Calculated properties

Na$_4$SiSe$_4$ (Pnma, No. 62) was studied in r²SCAN+rVV10, where its ΔH$_f$ equals -1.12 eV atom⁻¹.